Simulation summary

Crystal  Symmetry  Functional  Result  measured
wurtzite CdSe  P63mc  DFT (r2SCAN)  calculated density 5.492 g/cm³; nearest-neighbor distance averaged over all atoms 2.657 angstrom; a-axis length 4.343 angstrom; c lattice constant 7.084 angstrom; shortest interatomic distance involving Cd 2.657 angstrom  density 5.74 g/cm³ (300 K), a = 4.3, c = 7.002 Å (wurtzite)
Cs₂CuHg₂O₄  P2/m  r2SCAN+rVV10  calculated density 6.93 g/cm³; cohesive energy per atom 2.99 eV per atom  -